Formula & Symmetry & System & Method & Remark & Result \\
\hline
monoclinic Ir$_{2}$SnNa$_{2}$S$_{6}$ & C2/m, No. 12 & - & DFT-r2SCAN & - & r2SCAN gap without the coupling 2.06 eV \\
monoclinic Y$_{2}$MgF$_{8}$ & C2/m, No. 12 & ε_[010] = +1.5%, uniaxial & DFT-HSE06 & - & calculated smallest direct gap 9.541 eV \\
Li4MgTeO6 & C2 & - & DFT-r2SCAN & - & nearest neighbours (Te–O) 1.92 Å; nearest neighbours (Mg–O) 2.06 Å; nearest neighbours (Li–O) 2.07 Å \\
CoGa (111) deposited on Ag₂BaSnSe₄ (010) & - & - & r2SCAN+rVV10 with HSE06 band edges & this method failed a lab check: a barrier's change between two metals on one substrate & electron barrier 0.788 eV; hole barrier 0.0847 eV \\
tetragonal BaRb$_{2}$P$_{4}$O$_{12}$ & I$\bar{4}$, No. 82 & - & DFT-r2SCAN & - & bulk modulus 23 GPa \\
Sr3RhBi & C2/m & - & r2SCAN+rVV10 & - & sizes of spin moments (with spin-orbit coupling, Rh) 0.23 μB \\
rhombohedral CdThAsN & R$\bar{3}$m, No. 166 & - & DFT-r2SCAN & - & distance to the next valence band 0.00 eV \\
tetragonal Ga$_{3}$Pd$_{4}$YSr$_{2}$ & P$\bar{4}$m2, No. 115 & - & DFT-r2SCAN & - & electrons per atom (filled shells, Ga 4p) 2.4; band centre from the Fermi level (filled shells, Ga 4p) -2.41 eV \\
tetragonal Ga$_{2}$IrV$_{4}$Zr & I4/mmm, No. 139 & - & HSEsol & doubtful: it includes the strain energy of another functional's geometry & energy of mixing from Zr5IrGa2 and V5IrGa2 in the I4/mmm structure 135.6 meV/atom \\
orthorhombic Au$_{9}$Pd$_{2}$La$_{3}$ & Immm, No. 71 & - & DFT-r2SCAN & - & electrons per atom (filled shells, Au 5d) 9.7; band centre from the Fermi level (filled shells, Au 5d) -4.63 eV \\
triclinic Li$_{2}$La$_{3}$CmSb$_{2}$O$_{12}$ & P1, No. 1 & - & DFT-r2SCAN & - & site moments (Cm) 6.42 μB \\
YSc3Ni2 & C2/m & - & DFT-r2SCAN & - & field gradient Vzz (Y) 4.51 ×10²¹ V/m²; field gradient's asymmetry (Y) 0.04 \\
rhombohedral BaB$_{2}$GeO$_{6}$ & R$\bar{3}$, No. 148 & - & DFT-PBEsol & - & volume 11.7 Å³ per atom \\
orthorhombic CoMoWTi & Imm2, No. 44 & - & DFT-r2SCAN & - & net magnetic moment 0.39 μB per atom \\
rhombohedral BiCsO$_{3}$ & R$\bar{3}$, No. 148 & - & DFT-r2SCAN & - & mean electron effective mass 0.53 electron masses \\
orthorhombic PdCoNb & Cmcm, No. 63 & - & DFT-r2SCAN & - & log moment slope with log volume 2.04; hydrostatic bulk modulus 190 GPa \\
tetragonal AlSc & P4/mmm, No. 123 & - & DFT-r2SCAN & metallic, and in good metals electrons carry most of the heat & bulk over shear modulus 1.63; longitudinal sound speed 6.92 km/s; transverse sound speed 4.02 km/s; mean sound speed 4.46 km/s; Debye temperature 494 K; minimum lattice thermal conductivity 1.2 W/(m K) \\
orthorhombic Pt$_{3}$MnO$_{6}$ & Cmmm, No. 65 & - & GW (G₀W₀@r2SCAN) & - & quasiparticle weight at valence top 0.72; quasiparticle weight at conduction bottom 0.73 \\
orthorhombic AlGa$_{3}$NP$_{3}$ & Pmm2, No. 25 & - & GFN1-xTB (tight binding) & - & volume 19.8 Å³ per atom \\
monoclinic Sn$_{3}$Se$_{2}$Cl$_{2}$ & C2/m, No. 12 & - & r2SCAN+rVV10 & - & mean electron effective mass 0.23 electron masses \\
tetragonal Al$_{5}$Cu$_{4}$Rh & P4/m, No. 83 & - & DFT-PBEsol & - & lowest optical phonon at the zone centre (negative if imaginary) 101.5 cm⁻¹; resistivity from phonons at 300 K (in the basal plane) 10.66 μΩ cm; resistivity from phonons at 300 K (along c) 9.871 μΩ cm; electron-phonon coupling constant λ 0.327; electrons' mean free path at 300 K 15.72 nm \\
trigonal SnGa$_{2}$Rh$_{2}$ & P$\bar{3}$m1, No. 164 & - & PBEsol+DMFT & - & calculated band gap 0.00 eV \\
orthorhombic Cu$_{4}$Pd & Immm, No. 71 & - & DFT-PBEsol & - & elastic Debye temperature 340.3 K \\
tetragonal CuMg$_{3}$Sc$_{4}$ & P4/mmm, No. 123 & temperature: 300 & PET-MAD, anharmonic (SCPH), static frequency at 300 K, on a structure that the potential relaxed and DFT didn't & - & static frequency of the lowest optical mode at Γ at 300 K by SCPH in a learned potential 67 cm⁻¹ \\